Compound & Symmetry & Method & Result \\
\hline
Co1 Pt3 Se8 & R3̄m & rVV10 & unit-cell volume (hexagonal axes, Z = 3) 802.3 Å³; volume per atom 22.29 Å³ \\
Ba1 Cu2 Si2 Sr1 & P3̄m1 & PBEsol & unit-cell volume 138.0 Å³; number of atoms in the cell 6 \\
N3 Ru1 Sr1 & Cmcm & MACE-MPA-0 (machine-learned potential) & unit-cell volume (20 atoms) 305.2 Å³ \\
Ac1 Al6 Ba1 H1 & Pm & r²SCAN & unit-cell volume 200.8 Å³; number of atoms in the cell 9 \\
Cu5 Sb3 Th1 & Pm & r2SCAN+rVV10 & unit-cell volume (Z = 8) 1377 Å³ \\
In8Ga & I4/mmm & r²SCAN & unit-cell volume (Z = 2) 455.8 Å³ \\
Mn6 P2 Se3 & R3m & r²SCAN & unit-cell volume (hexagonal axes, 33 atoms) 601.9 Å³ \\
Br5 Na4 Rb1 & I4̄ & r2SCAN+rVV10 & unit-cell volume 745.0 Å³; number of formula units Z 2 \\
Cs5 Ge2 S6 Te1 & C2/m & r²SCAN & unit-cell volume (56 atoms) 2186 Å³ \\
C4 Hf1 Y1 & Pmmm & PBE & unit-cell volume 62.04 Å³; number of atoms in the cell 6; volume per atom 10.34 Å³ \\
Al1 N2 Y1 & P3m1 & PET-MAD-S 1.6 (machine-learned potential) & unit-cell volume (4 atoms) 57.29 Å³; volume per atom 14.32 Å³ \\
ordered FeAl₁.₅Ga₀.₅ & Fd3̄m & BEEF-vdW & unit-cell volume 1307 Å³; number of atoms in the cell 96; volume per atom 13.62 Å³ \\
KLaTiO4 & P4/nmm & HSE06 & unit-cell volume (Z = 2) 198.1 Å³ \\
Al3 As2 Sb1 & Imm2 & r²SCAN & unit-cell volume (Z = 2) 299.1 Å³; volume per atom 24.92 Å³ \\
Al1 P1 Se4 & I222 & r2SCAN+D3(BJ) & unit-cell volume (Z = 2) 334.7 Å³; volume per atom 27.89 Å³ \\
Zn3S2Se & R3m & PBEsol & unit-cell volume (hexagonal axes, 18 atoms) 364.2 Å³ \\
Cs1 Li1 Se1 & P6̄m2 & MACE-MPA-0 (machine-learned potential) & unit-cell volume 94.42 Å³; number of atoms in the cell 3 \\
C1 O1 Zr2 & R3̄m & PBE & unit-cell volume (hexagonal axes, Z = 3) 152.8 Å³; volume per atom 12.73 Å³ \\
Bi2 Ca1 Mg2 & P3̄m1 & r²SCAN & unit-cell volume (Z = 1) 150.4 Å³ \\
Mg1 Te2 Zn1 & I4̄2d & LDA & unit-cell volume 481.5 Å³; number of formula units Z 4 \\
Cd1 S5 Se1 Zn5 & P3m1 & PET-OMat-S (machine-learned potential) & unit-cell volume 260.4 Å³; number of formula units Z 1 \\
Ca2 Cu1 Ir3 Si4 & P4̄m2 & r²SCAN & unit-cell volume 166.6 Å³; number of formula units Z 1 \\
Br1 Sb1 Te1 & P3m1 & HSE06+D3 & unit-cell volume 100.1 Å³; number of formula units Z 1 \\
Al3 Ta4 Ti1 & Fmmm & r²SCAN & unit-cell volume 540.7 Å³; number of formula units Z 4 \\
Ca3 P4 & Fdd2 & PBE & unit-cell volume 1271 Å³; number of atoms in the cell 56; volume per atom 22.70 Å³ \\
ordered Ti₀.₅Zr₀.₅C & I4₁/amd & PET-MAD-S 1.6 (machine-learned potential) & unit-cell volume (16 atoms) 188.2 Å³; volume per atom 11.76 Å³ \\
Al1 As2 In2 Sb1 & Cm & M06-SX & unit-cell volume (Z = 2) 336.7 Å³ \\
Ca1 In4 Ir1 & Pmma & r²SCAN & unit-cell volume 278.0 Å³; number of atoms in the cell 12 \\
Tl2In3GaI6 & C2/m & r2SCAN+rVV10 & unit-cell volume (24 atoms) 962.6 Å³ \\
C1 Si7 & P3m1 & PBEsol & unit-cell volume (Z = 1) 139.8 Å³ \\
Mn1 O1 Sb1 Sm1 & P4/nmm & r²SCAN & unit-cell volume (Z = 2) 162.6 Å³; volume per atom 20.33 Å³ \\
Ag1 Au1 Zn1 Zr1 & F4̄3m & r²SCAN & unit-cell volume (16 atoms) 280.5 Å³; volume per atom 17.53 Å³ \\